DFT results

cubic OsKO₃ by r²SCAN => net magnetic moment 0.00 μB per formula unit
CaYAu2 (Fm-3m) by GGA-PBE => total spin moment per formula unit 0.00 μB
NiLi₂H₆ (Fm-3m) by r²SCAN => net magnetic moment 0.00 μB/formula unit
HfSiO4 (P6422) by PBE0 => total spin moment 0.00 μB/formula unit
Sr₂CoO₅C (Ima2) by r²SCAN => net magnetic moment 0.00 μB per formula unit
Ti₂FeTe₃Se (Cm) by LAK (remark: another spin order may be lower) => total magnetic moment 4.06 μB/formula unit
Pt₂BaLi₂ (I4/mmm) by r²SCAN => magnetic moment per formula unit 0.00 μB
SnNi₂LiF₉ (Cccm) by r²SCAN => magnetic moment 0.00 μB/formula unit